Calculated properties

Task: estimate the GGA-PBEsol result for ScNb2Al (space group P4/mmm).
Answer: unit-cell volume (4 atoms) 71.59 Å³